Calculated properties

1. triclinic ZnAu3Ag (space group P-1, no. 2): r2SCAN field gradient Vzz (Ag) -1.72 ×10²¹ V/m², field gradient's asymmetry (Ag) 0.53, field gradient Vzz (Zn) -1.61 ×10²¹ V/m², field gradient's asymmetry (Zn) 0.48, quadrupole coupling size (Zn) 4.75 MHz, highest NQR line (Zn) 1.37 MHz
2. monoclinic CaRbPS4 (space group P21/m, no. 11): r²SCAN+rVV10 field gradient Vzz (Rb) 3.00 ×10²¹ V/m², field gradient's asymmetry (Rb) 0.52, quadrupole coupling size (Rb) 9.68 MHz, highest NQR line (Rb) 5.06 MHz, field gradient Vzz (Ca) 1.67 ×10²¹ V/m², field gradient's asymmetry (Ca) 0.77
3. orthorhombic C12H8Cl2N4Ni (space group Fdd2, no. 43): r²SCAN+rVV10 field gradient Vzz (Ni) -6.54 ×10²¹ V/m², field gradient's asymmetry (Ni) 0.00, quadrupole coupling size (Ni) 25.6 MHz, highest NQR line (Ni) 12.8 MHz, field gradient Vzz (Cl) -8.62 ×10²¹ V/m², field gradient's asymmetry (Cl) 0.40
4. triclinic AuBiK2Cl6 (space group P1, no. 1): r²SCAN+rVV10 field gradient Vzz (Bi) -6.72 ×10²¹ V/m², field gradient's asymmetry (Bi) 0.58, quadrupole coupling size (Bi) 68.6 MHz, highest NQR line (Bi) 11.1 MHz
5. InZr4S8 (space group F-43m): r2SCAN field gradient Vzz (In) -0.04 ×10²¹ V/m², field gradient's asymmetry (In) 0.00, quadrupole coupling size (In) 0.766 MHz, highest NQR line (In) 0.128 MHz, field gradient Vzz (Zr) 1.14 ×10²¹ V/m², field gradient's asymmetry (Zr) 0.00
6. BiCu3S3 (space group P212121): r2SCAN field gradient Vzz (Bi) -34.6 ×10²¹ V/m², field gradient's asymmetry (Bi) 0.03, quadrupole coupling size (Bi) 353 MHz, highest NQR line (Bi) 58.8 MHz
7. MgIr2Ga3 (space group Cmmm): r2SCAN field gradient Vzz (Mg) 4.36 ×10²¹ V/m², field gradient's asymmetry (Mg) 0.36, quadrupole coupling size (Mg) 21.0 MHz, highest NQR line (Mg) 6.14 MHz
8. tetragonal Al2Pt9Mg (space group P4/mmm, no. 123): r2SCAN field gradient Vzz (Mg) 0.19 ×10²¹ V/m², field gradient's asymmetry (Mg) 0.00, quadrupole coupling size (Mg) 0.921 MHz, highest NQR line (Mg) 0.276 MHz, field gradient Vzz (Al) -0.11 ×10²¹ V/m², field gradient's asymmetry (Al) 0.00
9. rhombohedral NbPo2 (space group R3m, no. 160): r²SCAN+rVV10 field gradient Vzz (Nb) -7.64 ×10²¹ V/m², field gradient's asymmetry (Nb) 0.00, quadrupole coupling size (Nb) 59.1 MHz, highest NQR line (Nb) 9.85 MHz
10. monoclinic Nb4Hf2C3S3 (space group C2/c, no. 15): r2SCAN field gradient Vzz (Hf) 1.14 ×10²¹ V/m², field gradient's asymmetry (Hf) 0.79, quadrupole coupling size (Hf) 93.0 MHz, highest NQR line (Hf) 18.6 MHz
11. tetragonal MnCr2GeN (space group I4/mcm, no. 140): r2SCAN field gradient Vzz (N) 1.32 ×10²¹ V/m², field gradient's asymmetry (N) 0.00, quadrupole coupling size (N) 0.652 MHz, highest NQR line (N) 0.489 MHz
12. rhombohedral Pu3PdRb2O12 (space group R-3, no. 148): r²SCAN+U field gradient Vzz (Rb) 0.72 ×10²¹ V/m², field gradient's asymmetry (Rb) 0.00, quadrupole coupling size (Rb) 2.32 MHz, highest NQR line (Rb) 1.16 MHz